DFT results

Compound & Symmetry & System & Method & Remark & Result \\
\hline
Sn$_2$Ca$_6$NS & Fm$\bar{3}$m & - & r2SCAN+rVV10 & - & wavelength at the reflectance minimum 460 nm; dip reflectance 30 % \\
Y6FeGa2 & P-62m & - & r²SCAN & - & ΔH$_f$ -0.3 eV/atom \\
Sn$_3$Cu$_7$ & C2/m & - & LDA & - & electronic DOS in a window of about ±0.2 eV centered on the Fermi energy 0.299 states/eV per atom \\
Zn$_2$Pt$_2$La & I4/mmm & - & r²SCAN & - & ΔH$_f$ -0.9 eV/atom \\
BaP$_4$Te$_2$ & Pnma & electron self-trapping & r2SCAN+rVV10 & no self-trapped carrier was found & self-trapping energy 0.00 eV \\
Ba$_2$ZnAs$_2$ (010) [Ibam]/PbS (100) [Fm$\bar{3}$m] interface & - & - & r2SCAN+rVV10 with HSE06 band edges & - & valence band lineup (Ba$_2$ZnAs$_2$ measured from PbS) 0.34 eV \\
ordered LaCo$_2$BSi$_{0.5}$Ge$_{0.5}$ & Amm2 & - & PBEsol & - & ΔH$_f$ -0.6 eV/atom \\
HfTi$_3$Ge$_7$TcF$_{32}$ & Cm & - & r2SCAN+rVV10 & - & calculated bandgap 1.9 eV \\